First-principles data

* Au7Sb3 (Immm): r²SCAN stiffness coefficient c11 127 GPa, stiffness coefficient c12 56.9 GPa, stiffness coefficient c13 116 GPa, stiffness coefficient c22 197 GPa, stiffness coefficient c23 59.1 GPa, stiffness coefficient c33 124 GPa
* Au5AlBi (#123): r²SCAN imaginary part of the interband dielectric function at 0.5 eV 122, imaginary part of the interband dielectric function at 0.75 eV 84, imaginary part of the interband dielectric function at 1 eV 60, imaginary part of the interband dielectric function at 1.25 eV 30, imaginary part of the interband dielectric function at 1.5 eV 21, imaginary part of the interband dielectric function at 2 eV 12
* SrMn2AlAsO3 (#107): r²SCAN heat of formation -2.0 eV per atom
* InGaAs2 (I-42d), Mg on Ga's site: r²SCAN+rVV10 with HSE06 band edges trap level Et − Ev (0/1-) 0.02 eV, trap depth Ec − Et (0/1-) 0.84 eV
* zirconium silicate (ZrSiO4) (#119): GGA-PBEsol lowest zone-centre optic mode frequency (negative when imaginary) 152.7 cm-1, average lattice thermal conductivity at 300 K 4.811 W/m-K, in-plane (⊥ c) lattice thermal conductivity at 300 K 4.866 W/m-K, mean κ_lat of the monoisotopic crystal at T = 300 K 4.825 W/m-K; vs lab value: ZrSiO4 (zircon, I41/amd): thermal conductivity 5.02 W/(m K) (ceramic, 298 K), thermal conductivity 0.0401 W/(cm K) (single crystal, in the basal plane, 318.7 K, natural crystal with some impurity)
* Mn4OF6 (#137): r²SCAN+U shear elastic modulus 40 GPa, elastic modulus 108 GPa
* Rb2CrBr2Cl2 (#64): r²SCAN+U+rVV10 shifted to the HSE06 gap refractive index along the a axis at 589 nm 1.75, refractive index along the b axis at 589 nm 1.99, real part of the refractive index for E ∥ c at 589 nm 1.99
* LaZr2F11 (Ibam), at 300 K: r²SCAN third-order force as a percentage of the second-order force for classical thermal displacements 17, percentage contribution of four-phonon processes to the scattering of heat-carrying phonons 29, coherences' conductivity κC as a percentage of total lattice thermal conductivity 53
* amorphous Zn30Sn28In24Ga18 oxide: r²SCAN+rVV10 (remark: a learned potential made the glass) mass density ρm 6.32 g/cm3
* NiCoF4 (#65): r²SCAN+U Ni–F nearest-neighbor distance 1.99 angstrom, Co–F nearest-neighbor distance 2.03 angstrom
* In2SnGeBr6 (P4mm), 119Sn Mössbauer spectrum: r²SCAN+rVV10 isomer shift (IS) at the Sn site relative to CaSnO3 or SnO2 3.98 mm/s, tin quadrupole splitting Δ 0.32 mm/s, Vzz at the Sn nucleus -3.88 ×10²¹ V/m², Sn quadrupolar asymmetry parameter ηQ 0.00
* InGaSb2 (100) [zincblende (110)]/InSe (0001) (P63/mmc) junction: r²SCAN+rVV10 ideal work of separation 0.191 J/m^2, minimum interfacial distance 3.51 angstrom, interface dipole -0.0581 eV